Calculated properties

When orthorhombic CsScNpS5 (space group #63) is calculated with r2SCAN+rVV10, the Np atomic magnetic moment μ(Np) is 2.94 μ_B.
We ran r2SCAN meta-GGA on orthorhombic CoPtB (space group #43) and found that its Co atomic magnetic moment μ(Co) is 0.87 μ_B and its B atomic magnetic moment μ(B) is -0.07 μ_B.
When cubic Co21B6Sb2 (space group #225) is calculated with r2SCAN meta-GGA, the B atomic magnetic moment μ(B) is -0.08 μ_B.
We ran r2SCAN meta-GGA on cubic Fe3Co5 (space group #229) and found that its Fe atomic magnetic moment μ(Fe) is 3.05 μ_B.
We ran r2SCAN+rVV10 on monoclinic GdAg3Br6 (space group #5) and found that its Gd atomic magnetic moment μ(Gd) is 6.96 μ_B.
We ran r2SCAN meta-GGA on orthorhombic NiPt5Ga2 (space group #55) and found that its Ni atomic magnetic moment μ(Ni) is 0.91 μ_B.
When LaMn2C2 (space group I4/mmm) is calculated with r2SCAN meta-GGA, the La atomic magnetic moment μ(La) is -0.16 μ_B, the Mn atomic magnetic moment μ(Mn) is 1.71 μ_B and the C atomic magnetic moment μ(C) is -0.14 μ_B.
We ran r2SCAN meta-GGA on cubic SrEuMgWO6 (space group #216) and found that its Eu atomic magnetic moment μ(Eu) is 6.76 μ_B and its W atomic magnetic moment μ(W) is 0.06 μ_B.